{"compound": "trigonal GaMnNiSb", "space_group": "P3m1", "method": "r²SCAN+rVV10", "mass per unit volume [g/cm^3]": 7.38, "crystal binding energy relative to isolated atoms [eV per atom]": 3.77, "electronic DOS g(EF) [per eV per atom]": 0.285}
{"compound": "brownmillerite barium indium oxide", "method": "r2SCAN meta-GGA", "mass per unit volume [g/cm^3]": 6.33, "energy relative to the most stable decomposition products [meV per atom]": 1, "crystal binding energy relative to isolated atoms [eV per atom]": 4.88}